Calculated properties

CaMg4Ga (space group Pmma) / r²SCAN / permittivity at 633 nm (ε1) -20 / permittivity at 633 nm (ε2) 26
MgIn2 (space group Immm, #71) / r²SCAN / permittivity at 633 nm (ε1) -42 / permittivity at 633 nm (ε2) 22
RhCuZn3 (space group Cmcm, #63) / r²SCAN / permittivity at 633 nm (ε1) -7.9 / permittivity at 633 nm (ε2) 12
Ca5Au4Bi (space group P4/mmm) / r²SCAN / permittivity at 633 nm (ε1) -6.3 / permittivity at 633 nm (ε2) 7.0